Calculated properties

* ScHf5Zn6 (Immm): DFT (r2SCAN) density of states at the Fermi energy 0.53 per eV per atom
* orthorhombic GaPdHo (#62): DFT (r2SCAN) CIELAB lightness 78, CIELAB a* 4, CIELAB b* 12, CIELAB chroma C* 12
* Pm3̄m CoGa (110) on an I4mm PZT 50/50 (110) [perovskite (100)] substrate: r²SCAN+rVV10 (remark: this method failed a lab check: work of separation) work of separation W_sep 1.26 J/m2
* Y2Cu2Au (P4/mbm): DFT (r2SCAN) computed electronic band gap Eg with SOC included 0.00 eV
* orthorhombic WMo (#38): MS-B86bl (remark: doubtful) N(E) within ~0.2 eV of EF 0.477 states/eV per atom
* tetragonal ZrO₂, La at the Zr position: r²SCAN with HSE06 band edges luminescence band width at room temperature for capture of an electron by the defect with charge 0 0.75 eV
* AgCuZrS3 (Cmcm): DFT (r2SCAN) wavenumber of the most intense infrared band 135 cm-1, infrared intensity IIR of the strongest IR-active phonon 1670 km/mol, IR intensity summed over all modes 3734 km/mol, highest polar LO phonon frequency 334 cm-1
* orthorhombic AlNiMg₁₄O₁₆ (#47): r²SCAN+U energy above hull (E_hull) 69 meV atom⁻¹, density 3.82 g/cm³